When Rb2CeSnSe4 in P2/m is calculated with r²SCAN+rVV10, the tin 5s band centre (filled states only, valence band top at zero) is -5.32 eV, the Sn 5p orbital occupancy per atom is 1.7, the Se 4p orbital occupancy per atom is 4.7 and the selenium 4p band centre (filled states only, valence band top at zero) is -2.19 eV.
When triclinic Cu6MnCm4S10 in P-1 is calculated with DFT (r2SCAN), the centre of the filled Cm 5f band with respect to the valence band maximum is -3.21 eV, the S 3p orbital occupancy per atom is 4.8 and the sulfur 3p band centre (filled states only, valence band top at zero) is -3.64 eV.
We ran r²SCAN+rVV10 on orthorhombic CdCl3Tl in Pnma and found that its chlorine 3p band centre (filled states only, valence band top at zero) is -2.18 eV.
We ran r²SCAN+rVV10 on orthorhombic Br2ClTl3 in Immm and found that its chlorine 3p band centre (filled states only, valence band top at zero) is -2.40 eV.
We ran r²SCAN+rVV10 on orthorhombic Al4BaTe7 in Pmn21 and found that its tellurium 5p band centre (filled states only, valence band top at zero) is -2.03 eV.
When Ba2AuPaS5 in Cmc21 is calculated with r²SCAN+rVV10, the protactinium 5f band centre (filled states only, valence band top at zero) is -2.20 eV, the S 3p orbital occupancy per atom is 4.8 and the sulfur 3p band centre (filled states only, valence band top at zero) is -2.90 eV.
We ran DFT (r2SCAN) on monoclinic Cu2GeHgS3Te in Cm and found that its sulfur 3p band centre (filled states only, valence band top at zero) is -4.11 eV.
We ran DFT (r2SCAN) on monoclinic Cu3InSe4Ti in P21/m and found that its titanium 3d band centre (filled states only, valence band top at zero) is -2.48 eV, its Se 4p orbital occupancy per atom is 4.7 and its selenium 4p band centre (filled states only, valence band top at zero) is -3.36 eV.
When monoclinic Br2CuGaI2 in C2 is calculated with r²SCAN+rVV10, the iodine 5p band centre (filled states only, valence band top at zero) is -2.59 eV, the Br 4p orbital occupancy per atom is 5.3 and the bromine 4p band centre (filled states only, valence band top at zero) is -3.27 eV.
We ran DFT (r2SCAN) on rhombohedral Ag3LaS3 in R-3 and found that its sulfur 3p band centre (filled states only, valence band top at zero) is -2.54 eV.
When monoclinic PaRhTe2 in P21/m is calculated with r²SCAN+rVV10, the tellurium 5s band centre (filled states only, valence band top at zero) is -11.14 eV, the Te 5p orbital occupancy per atom is 4.1 and the tellurium 5p band centre (filled states only, valence band top at zero) is -2.69 eV.
We ran r²SCAN+rVV10 on monoclinic Br6K2PbSr in P21/c and found that its bromine 4p band centre (filled states only, valence band top at zero) is -1.28 eV.
When K3Ce2TiS6 in C2/m is calculated with r²SCAN+rVV10, the titanium 3d band centre (filled states only, valence band top at zero) is -2.69 eV, the S 3p orbital occupancy per atom is 4.9 and the sulfur 3p band centre (filled states only, valence band top at zero) is -3.30 eV.
When YAuTe2 in Ima2 is calculated with r²SCAN+rVV10, the tellurium 5p band centre (filled states only, valence band top at zero) is -2.50 eV.
When monoclinic AgCaTe3Y in C2/m is calculated with r²SCAN+rVV10, the tellurium 5p band centre (filled states only, valence band top at zero) is -2.51 eV.
When rhombohedral Cl6KTl2V in R-3 is calculated with r²SCAN+U+rVV10, the vanadium 3d band centre (filled states only, valence band top at zero) is -1.90 eV, the Cl 3p orbital occupancy per atom is 5.5 and the chlorine 3p band centre (filled states only, valence band top at zero) is -2.31 eV.